Computed values

r2SCAN+rVV10 gives the (010) surface of C5H6O6U (space group P21/c) (ending in H over H, H, HC (out of H3C), O, O (out of CO), half a plane of C, half a plane of C, half a plane of C, C (out of CO), 2 H (out of H3C), 2 O and O) a surface energy per unit area of 0.43 J/m^2.

r2SCAN predicts that LiBeBO3 (space group P-1) has a convex hull distance ΔE_hull of 10 meV per atom, an E_coh of 6.04 eV atom⁻¹ and a density of 2.46 g cm⁻³.

optB88-vdW gives HgZnSe2 (space group I-42d) a theoretical energy gap between occupied and unoccupied states of 0.028 eV.

r2SCAN+U gives CsCuPdF5 (space group Imma) a magnitude of the Cu quadrupole coupling constant of 163 MHz and a Cu NQR frequency ν_NQR (highest line) of 81.6 MHz.

r2SCAN gives ferroelectric CsH2AsO4 a hydrostatic pressure coefficient of the energy gap of 103 meV/GPa, a theoretical band-gap deformation potential dE_g/d ln V of -2.41 eV, a theoretical hydrostatic deformation potential of the lowest direct gap (dE/d ln V) of -2.41 eV and a bulk modulus under hydrostatic loading of 23.4 GPa.

r2SCAN+U shifted to the HSE06 gap predicts that BiCoO(AsO4) (space group P-1) has a long-wavelength refractive index of 2.04, a high-frequency dielectric constant of 4.16, a n(589 nm) of 2.09, a Δn(λ → ∞) of 0.050, a birefringence at 589 nm of 0.054 and an Abbe number of 26.

r2SCAN predicts that Sc4Ru5Al (space group P4/mmm) has a spectral reflectance R(λ) at 450 nm of 42 %, a spectral reflectance R(λ) at 550 nm of 37 %, a spectral reflectance R(λ) at 633 nm of 40 % and a spectral reflectance R(λ) at 650 nm of 43 %.

r2SCAN+U predicts that PbV(PO4)2 (space group C2/m) has an energy separation to the next valence band of the same spin of 0.65 eV.

r2SCAN gives Pd13Ga5 (space group C2/m) an elastic modulus c46 of 4.4 GPa.

r2SCAN+rVV10 shifted to the HSE06 gap predicts that Ga2S3 (space group Cmc2_1) has a long-wavelength refractive index of 2.56, a high-frequency dielectric constant of 6.58, a n(589 nm) of 2.73, a Δn(λ → ∞) of 0.157, a birefringence at 589 nm of 0.173 and a photon energy at which the direct absorption coefficient reaches 1 μm⁻¹ of 2.79 eV. Measurements on Ga2S3 (β, monoclinic, Cc) find a size of the birefringence of 0.0239 (single crystal). Measurements on Ga2S3 (γ, F-43m) find an electronic permittivity of 5.8 (298 K, infrared reflectivity).

r2SCAN+rVV10 gives C4H3CuI2N2 (space group P2_1/c) a convex hull distance ΔE_hull of 284 meV per atom, an E_coh of 4.49 eV atom⁻¹, a density of 3.53 g cm⁻³ and a formation energy with SOC of 0.056 eV atom⁻¹.

r2SCAN with HSE06 band edges gives an aluminum self-interstitial (Al(i)) in InAl3As4 (space group P-43m) (remark: further charges may be stable) a charge-state transition level (+2/+3) referenced to the VBM of 0.95 eV, a charge-state transition level (+2/+3) under the CBM of 1.23 eV, a charge-state transition level (+1/+2) referenced to the VBM of 1.09 eV, a charge-state transition level (+1/+2) under the CBM of 1.09 eV, a charge-state transition level (0/+1) referenced to the VBM of 2.09 eV and a charge-state transition level (0/+1) under the CBM of 0.09 eV.